Simulation summary

PBEsol+DMFT predicts that HfZrRu2Co8 [P-4m2] has a Sommerfeld constant of 161.3 mJ/(mol K²).
r2SCAN gives RhPdAs [F-43m] an E_hull of 85 meV per atom, an atomization energy per atom of 4.55 eV atom⁻¹, a total DOS at the Fermi energy of 0.60 per eV per atom, a Sommerfeld constant without mass enhancement of 4.26 mJ/(mol K²) and a calculated density of 9.82 g/cm3.
r2SCAN predicts that Sc4ZrRh5 [P4/mmm] has an E_hull of 16 meV per atom, an atomization energy per atom of 5.92 eV atom⁻¹, a total DOS at the Fermi energy of 0.51 per eV per atom, a Sommerfeld constant without mass enhancement of 12.0 mJ/(mol K²) and a calculated density of 7.76 g/cm3.
r²SCAN, harmonic predicts that CrN2 [P63/mmc] has an upper bound over lower bound of the lowest forbidden phonon frequency range (DFT-r2SCAN, 1 if there is none) of 1.3, a phonon zero-point energy computed with the r2SCAN functional of 113.5 meV per atom and a DFT (r2SCAN) vibrational entropy at T = 298 K of 24.0 J/(mol K).
r2SCAN predicts that Sr2Mn2O4Se [Pnma] has a vib. entropy (50 K) of 22.5 J/(mol K), a vib. entropy (100 K) of 71.1 J/(mol K), a vib. entropy (200 K) of 157.5 J/(mol K), a vib. entropy (298 K) of 225.0 J/(mol K), a vib. entropy (600 K) of 365.4 J/(mol K) and a vib. entropy (1000 K) of 476.1 J/(mol K).
r2SCAN predicts that KAu2O4 [I41/a] has a molar heat capacity at constant volume at 50 K of 36.4 J/(mol K), a molar heat capacity at constant volume at 100 K of 72.8 J/(mol K), a molar heat capacity at constant volume at 200 K of 115.5 J/(mol K), a molar heat capacity at constant volume at 298 K of 139.3 J/(mol K), a molar heat capacity at constant volume at 600 K of 163.8 J/(mol K) and a molar heat capacity at constant volume at 1000 K of 170.1 J/(mol K).
r²SCAN+rVV10 predicts that Ca3BiN [P63/mmc] has a vib. entropy (50 K) of 21.5 J/(mol K), a vib. entropy (100 K) of 57.0 J/(mol K), a vib. entropy (200 K) of 116.0 J/(mol K), a vib. entropy (298 K) of 158.5 J/(mol K), a vib. entropy (600 K) of 240.5 J/(mol K) and a vib. entropy (1000 K) of 303.0 J/(mol K).
PBEsol+DMFT gives Ni8Zn [I4/mmm] a Sommerfeld constant of 109.89 mJ/(mol K²).
PBEsol+DMFT predicts that MoReS3Se [P2/m] has a Sommerfeld constant of 7.062 mJ/(mol K²).
r2SCAN predicts that LaCu2Zn2 [I4/mmm] has an E_hull of 51 meV per atom, an atomization energy per atom of 3.17 eV atom⁻¹, a total DOS at the Fermi energy of 0.64 per eV per atom, a Sommerfeld constant without mass enhancement of 7.50 mJ/(mol K²) and a calculated density of 7.26 g/cm3.
r²SCAN with the coupling to phonons gives B1 ZrN a linear specific heat coefficient γel (r2SCAN, incl. any SOC correction) of 2.82 mJ/(mol K²). As measured, ZrN (Fm-3m) has a Sommerfeld coefficient of 2.66 mJ/(mol K²) (nearly stoichiometric composition).
r2SCAN gives Ca12Ag6In [Im-3] an E_hull of 50 meV per atom, an atomization energy per atom of 2.60 eV atom⁻¹, a total DOS at the Fermi energy of 0.78 per eV per atom, a Sommerfeld constant without mass enhancement of 34.8 mJ/(mol K²) and a calculated density of 3.54 g/cm3.
r2SCAN gives La3Ru4Ga4 [I-43m] an E_hull of 29 meV per atom, an atomization energy per atom of 4.93 eV atom⁻¹, a total DOS at the Fermi energy of 0.70 per eV per atom, a Sommerfeld constant without mass enhancement of 18.3 mJ/(mol K²) and a calculated density of 8.01 g/cm3.
r2SCAN predicts that GdLuAs2 [R-3m] has an E_hull of 4 meV per atom, an atomization energy per atom of 5.24 eV atom⁻¹, a total DOS at the Fermi energy of 0.07 per eV per atom, a Sommerfeld constant without mass enhancement of 0.68 mJ/(mol K²) and a calculated density of 8.28 g/cm3.
r2SCAN predicts that Sc2MnFe3 [P63/mmc] has an E_hull of 73 meV per atom, an atomization energy per atom of 4.30 eV atom⁻¹, a total DOS at the Fermi energy of 0.78 per eV per atom, a Sommerfeld constant without mass enhancement of 10.98 mJ/(mol K²) and a calculated density of 5.78 g/cm3.
r²SCAN+rVV10 predicts that monoclinic GeAs [C2/m] has a molar heat capacity at constant volume at 50 K of 14.0 J/(mol K), a molar heat capacity at constant volume at 100 K of 29.6 J/(mol K), a molar heat capacity at constant volume at 200 K of 42.6 J/(mol K), a molar heat capacity at constant volume at 298 K of 46.4 J/(mol K), a molar heat capacity at constant volume at 600 K of 49.0 J/(mol K) and a molar heat capacity at constant volume at 1000 K of 49.6 J/(mol K).
PBEsol+DMFT gives the (10-10) surface of YRuCo2Ga4 [R-3m] (3.5 Å film) a Sommerfeld constant of 59.152 mJ/(mol K²).
r2SCAN gives glassy FeGeB (atomic ratio Fe:Ge:B = 64:11:25) (remark: a learned potential made the glass) a vibrational entropy at 300 K of 2.92 k_B per atom and a zero-point energy (ZPE) of 51.6 meV per atom.
r2SCAN predicts that clinosafflorite (CoAs2) has a molar heat capacity at constant volume at 50 K of 10.2 J/(mol K), a molar heat capacity at constant volume at 100 K of 36.0 J/(mol K), a molar heat capacity at constant volume at 200 K of 60.6 J/(mol K), a molar heat capacity at constant volume at 298 K of 67.8 J/(mol K), a molar heat capacity at constant volume at 600 K of 72.9 J/(mol K) and a molar heat capacity at constant volume at 1000 K of 74.1 J/(mol K).
r2SCAN predicts that TiVFe [Cmcm] has an E_hull of 74 meV per atom, an atomization energy per atom of 4.75 eV atom⁻¹, a total DOS at the Fermi energy of 0.59 per eV per atom, a Sommerfeld constant without mass enhancement of 4.17 mJ/(mol K²) and a calculated density of 6.40 g/cm3.
r²SCAN+rVV10 predicts that RbGaS2 [C2/c] has a molar heat capacity at constant volume at 50 K of 34.4 J/(mol K), a molar heat capacity at constant volume at 100 K of 60.0 J/(mol K), a molar heat capacity at constant volume at 200 K of 83.6 J/(mol K), a molar heat capacity at constant volume at 298 K of 91.6 J/(mol K), a molar heat capacity at constant volume at 600 K of 97.6 J/(mol K) and a molar heat capacity at constant volume at 1000 K of 98.8 J/(mol K).
PBEsol+DMFT predicts that Mn2Fe3Pt3 [R-3m] (on the lattice of Mn2Fe3Co3) has a Sommerfeld constant of 42.856 mJ/(mol K²).
PBEsol+DMFT predicts that Co4Pd4Ni [I4/mmm] has a Sommerfeld constant of 275.94 mJ/(mol K²).
r2SCAN predicts that Y5In3S [P63/mcm] has an E_hull of 0.0 meV per atom, an atomization energy per atom of 4.42 eV atom⁻¹, a total DOS at the Fermi energy of 0.65 per eV per atom, a Sommerfeld constant without mass enhancement of 13.68 mJ/(mol K²) and a calculated density of 5.65 g/cm3.